DFT results

r2SCAN+U run on monoclinic Cr3V2O10 (Cm) finished: net magnetic moment = 8.00 μB per formula unit
r²SCAN run on cubic Hf6Ni8Be15 (Fm-3m) finished: net magnetic moment = 0.00 μB per formula unit
r²SCAN run on monoclinic BaCl3 (P2_1/m) finished: total magnetic moment per formula unit = 1.0 μB
r2SCAN+D4 run on CuGe2ICl2 (P-3m1) finished: net moment per formula unit = 0.00 μB
r²SCAN run on monoclinic AlNbO3 (P2_1) finished: total spin moment per formula unit = 0.00 μB
r²SCAN run on trigonal La5Rh3Se2 (P-3m1) finished: magnetic moment = 0.00 μB per formula unit
r²SCAN run on orthorhombic YThCrCoSi4 (Pmmn) finished: magnetic moment = 0.00 μB/formula unit
OFR2 run on hexagonal MnPdCo6 (P-6m2) (remark: another spin order may be lower) finished: magnetic moment = 13.90 μB/formula unit
r2SCAN+rVV10 run on Li2In2GeSe6 (Cc) finished: total magnetic moment per formula unit = 0.00 μB
r2SCAN+U+rVV10 run on triclinic CsCuCoBr5 (P-1) finished: magnetic moment per formula unit = 2.0 μB
PBE+U run on rhombohedral TiCrO3 (R32) (remark: doubtful) finished: net magnetic moment = 1.99 μB/formula unit
r²SCAN run on orthorhombic YScCo2Ga (Imm2) finished: net moment = 0.00 μB/formula unit
r²SCAN run on trigonal Ra2Ni2Cu (P-3m1) finished: magnetic moment = 0.00 μB per formula unit
r²SCAN run on ZnBe3Te4 (P-43m) finished: magnetic moment = 0.00 μB per formula unit
r2SCAN+U run on monoclinic Na2CrF5 (C2/c) finished: total magnetic moment = 3.00 μB/formula unit
r²SCAN run on rhombohedral BaSr7MnTi7O24 (R3m) finished: total magnetic moment = 0.00 μB per formula unit
r²SCAN run on TlBa2YCu2O7 (P4/mmm) finished: magnetic moment per formula unit = 0.00 μB
r²SCAN run on Mg3MnFe2Pt6 (Cmmm) (remark: not the ground state) finished: net moment per formula unit = 12.20 μB
PBEsol run on Na2RaCdSb2 (Pmc21) finished: magnetic moment per formula unit = 0.00 μB
r²SCAN run on tetragonal MnPd4Ni4 (I4/mmm) (remark: another spin order may be lower) finished: total magnetic moment per formula unit = 8.31 μB
r²SCAN run on DyAlO3 (P63/mmc) (remark: 4f moments left out) finished: total spin moment = 0.00 μB per formula unit
PBE run on orthorhombic Co4HfZrNi4 (Cmmm) (remark: another spin order may be lower) finished: total magnetic moment per formula unit = 6.03 μB
PBE+U run on tetragonal GdNi4Ga4Al4 (I4/mmm) (remark: another spin order may be lower) finished: total spin moment = 7.19 μB per formula unit
PBE run on α-cesium chloride (Pm-3m) finished: magnetic moment per formula unit = 0.00 μB